First-principles data

formula, space group, system, functional, remark, result, measured
TiW, #59, -, r2SCAN, -, E_hull 52 meV per atom; E_coh 6.33 eV/atom; total DOS at the Fermi energy 0.98 per eV per atom; Sommerfeld parameter γ from the bare DOS at E_F 4.62 mJ/(mol K²); crystal density 11.83 g/cc; DFT+SOC formation energy 0.011 eV/atom, -
Co2Se3, #11, uniaxial strain ε = +0.5% along [001], PBEsol+DMFT, -, Sommerfeld coefficient γ 8.530 mJ/(mol K²), -
Mo2FeNi6, #12, -, r2SCAN, -, E_hull 143 meV per atom; E_coh 4.81 eV/atom; total DOS at the Fermi energy 1.05 per eV per atom; Sommerfeld parameter γ from the bare DOS at E_F 22.32 mJ/(mol K²); crystal density 9.51 g/cc, -
melt-quenched amorphous Si28.2Y8.3Al5O23.4N35.2, -, -, r2SCAN+rVV10, a learned potential made the glass, vibrational contribution to the entropy at 300 K 1.60 k_B per atom; zero-point energy 98.6 meV per atom, -
Al3NP2, #44, -, PET-OMAD-S (machine-learned potential), -, lowest zone-center optical phonon frequency (negative if imaginary) 140.3 cm-1; coefficient of linear expansion at 300 K averaged over the three principal axes 4.735 ppm/°C; overall Grueneisen parameter (T = 300 K) 0.763; Cp (300 K) 117.12 J/(mol K); standard entropy at 298.15 K 110.22 J/(mol K), -
HfCoNiCu, Pmmm, -, r2SCAN, -, E_hull 117 meV per atom; E_coh 5.12 eV/atom; total DOS at the Fermi energy 0.15 per eV per atom; Sommerfeld parameter γ from the bare DOS at E_F 1.44 mJ/(mol K²); crystal density 11.66 g/cc; DFT+SOC formation energy -0.221 eV/atom, -
NH4CsF2, #62, -, r2SCAN, -, molar heat capacity at constant volume at 50 K 40.8 J/(mol K); molar heat capacity at constant volume at 100 K 68.0 J/(mol K); molar heat capacity at constant volume at 200 K 94.4 J/(mol K); molar heat capacity at constant volume at 298 K 108.0 J/(mol K); molar heat capacity at constant volume at 600 K 134.4 J/(mol K); molar heat capacity at constant volume at 1000 K 158.4 J/(mol K), -
PbLu2S4, #62, element: Pb, "r2SCAN, harmonic, at constant volume", -, harmonic vibrational heat capacity at 298 K calculated with r2SCAN 163.1 J/(mol K), -
Ca2Rh3Ir3B4, P2/m, -, r2SCAN, -, E_hull 11 meV per atom; E_coh 6.23 eV/atom; total DOS at the Fermi energy 0.17 per eV per atom; Sommerfeld parameter γ from the bare DOS at E_F 4.8 mJ/(mol K²); crystal density 10.63 g/cc; DFT+SOC formation energy -0.663 eV/atom, -
TaNiRuPd, Pmmm, -, r2SCAN, -, E_hull 47 meV per atom; E_coh 6.07 eV/atom; total DOS at the Fermi energy 0.54 per eV per atom; Sommerfeld parameter γ from the bare DOS at E_F 5.08 mJ/(mol K²); crystal density 13.32 g/cc; DFT+SOC formation energy -0.323 eV/atom, -
amorphous Sb27Ge19Se54, -, -, r2SCAN+rVV10, a learned potential made the glass, vibrational contribution to the entropy at 300 K 5.17 k_B per atom; zero-point energy 23.8 meV per atom, -
HfPtVS6, #149, -, PBEsol+DMFT, -, Sommerfeld coefficient γ 56.430 mJ/(mol K²), -
Ni4PtCu, #65, -, r2SCAN, -, E_hull 46 meV per atom; E_coh 4.73 eV/atom; total DOS at the Fermi energy 1.27 per eV per atom; Sommerfeld parameter γ from the bare DOS at E_F 18.00 mJ/(mol K²); crystal density 11.8 g/cc; DFT+SOC formation energy -0.026 eV/atom, -
ZrV2N, #65, at a pressure of 10 GPa, PBEsol+DMFT, -, Sommerfeld coefficient γ 10.136 mJ/(mol K²), -
RbLiCmO3, Cmcm, -, r2SCAN, -, E_hull 0.0 meV per atom; E_coh 4.82 eV/atom; total DOS at the Fermi energy 0.24 per eV per atom; Sommerfeld parameter γ from the bare DOS at E_F 0.69 ×10⁻⁴ k_B/K per atom; crystal density 6.67 g/cc; net magnetisation 6 μB per formula unit, -
ZrNb2WS8, #25, -, PBEsol+DMFT, -, Sommerfeld coefficient γ 21.90 mJ/(mol K²), -
CoPtGe4, #166, -, r2SCAN, -, E_hull 57 meV per atom; E_coh 4.47 eV/atom; total DOS at the Fermi energy 0.23 per eV per atom; Sommerfeld parameter γ from the bare DOS at E_F 3.18 mJ/(mol K²); crystal density 9.23 g/cc; DFT+SOC formation energy -0.147 eV/atom, -
β-MoB, -, biaxially strained by +1% in the (100) plane, PBEsol+DMFT, -, Sommerfeld coefficient γ 2.380 mJ/(mol K²), unstrained MoB (phase not stated): Sommerfeld coefficient 2.32 mJ/(mol K²)
K2S, #225, -, "r2SCAN+rVV10, harmonic, at constant volume", -, harmonic vibrational heat capacity at 298 K calculated with r2SCAN 72.0 J/(mol K), heat capacity 18.193 cal/(mol K) (298 K)
WVSiGe3, #38, -, PBEsol+DMFT, -, Sommerfeld coefficient γ 6.000 mJ/(mol K²), -
"melt-quenched amorphous B:H (30 at.% H, density 2.133 g/cm³)", -, -, r2SCAN+rVV10, a learned potential made the glass; the glass is under strong stress; the alloy has partly unmixed, vibrational contribution to the entropy at 300 K 0.635 k_B per atom; zero-point energy 175 meV per atom, -
In2SSe2, #44, -, r2SCAN, -, lowest zone-center optical phonon frequency (negative if imaginary) 55.60 cm-1; coefficient of linear expansion at 300 K averaged over the three principal axes 10.18 ppm/°C; overall Grueneisen parameter (T = 300 K) 0.520; Cp (300 K) 118.40 J/(mol K); standard entropy at 298.15 K 196.60 J/(mol K), -
LaMnO3, #194, -, r2SCAN+U, -, E_hull 109 meV per atom; total DOS at the Fermi energy 0.017 per eV per atom; Sommerfeld parameter γ from the bare DOS at E_F 0.20 mJ/(mol K²); crystal density 5.61 g/cc, "LaMnO3 (distorted perovskite, pseudocubic): density 6.89 g/cm³ (calculated from crystal structure)"
RuAl2, #139, biaxially strained by -1.5% in the (100) plane, PBEsol+DMFT, -, Sommerfeld coefficient γ 0.945 mJ/(mol K²), -